First-principles data

Pd8InSi2 in C2/m
functional: DFT (r2SCAN)
formation enthalpy: -0.56 eV atom⁻¹

Co7Ge in Cmcm
functional: DFT (r2SCAN)
formation enthalpy: 0.04 eV atom⁻¹

SrAlSi in P4/nmm
functional: PET-OMat-S (machine-learned potential)
remark: doubtful: it relaxed to a cell whose proportions differ from the given one's by over 8%
formation enthalpy: -0.31 eV atom⁻¹

LaGeNbO6 in P-31c
functional: hybrid DFT (HSE06)
formation enthalpy: -2.70 eV atom⁻¹

C7H4Cl4FGaO in P21/m
functional: r2SCAN+rVV10
formation enthalpy: -0.56 eV atom⁻¹

NbMnSe5 in P21/m
functional: r2SCAN+rVV10
remark: not the ground state
formation enthalpy: -0.75 eV atom⁻¹

Hf2Ni in I4/mcm
functional: DFT (r2SCAN)
formation enthalpy: -0.33 eV atom⁻¹

Al4GeO4 in Cmc21
functional: DFT (r2SCAN)
formation enthalpy: -2.34 eV atom⁻¹

CaHfN2 in I41/amd
functional: hybrid DFT (HSE06)
formation enthalpy: -1.53 eV atom⁻¹

V6N in P-31m
functional: r2SCAN-L
formation enthalpy: -0.31 eV atom⁻¹

TiIrNiGe in I-4m2
functional: RPA@r2SCAN
formation enthalpy: -0.54 eV atom⁻¹

Co2NiZnN in P4/mmm
functional: DFT (PBEsol)
formation enthalpy: -0.18 eV atom⁻¹

Hg3BeSe4 in I-42m
functional: DFT (r2SCAN)
formation enthalpy: -0.40 eV atom⁻¹

Pr5NiPb3 in P63/mcm
functional: DFT (r2SCAN)
formation enthalpy: -0.64 eV atom⁻¹

Mn2AlGa in P4/mmm
functional: DFT (r2SCAN)
formation enthalpy: -0.27 eV atom⁻¹

Ta2Nb4C3 in P3m1
functional: DFT (r2SCAN)
formation enthalpy: -0.66 eV atom⁻¹

Sr3TiO5 in Pmmn, no spin
functional: r2SCAN+rVV10
formation enthalpy: -3.25 eV atom⁻¹

WAs6O12 in R-3
functional: DFT (r2SCAN)
formation enthalpy: -1.38 eV atom⁻¹

Sc5CuAl4 in P4/mmm
functional: DFT (r2SCAN)
formation enthalpy: -0.43 eV atom⁻¹

Mg3Ag2Au in P-3m1
functional: DFT (r2SCAN)
formation enthalpy: -0.36 eV atom⁻¹

Y3Mg2NbN6 in C2/m
functional: DFT (r2SCAN)
formation enthalpy: -1.49 eV atom⁻¹

ThB12H12 in Cc
functional: DFT (r2SCAN)
formation enthalpy: -0.21 eV atom⁻¹

Mg3Ag2Bi in P4/mmm
functional: DFT (r2SCAN)
formation enthalpy: -0.15 eV atom⁻¹

C14H15AlBCl4NO2 in P-1
functional: r2SCAN+rVV10
formation enthalpy: -0.44 eV atom⁻¹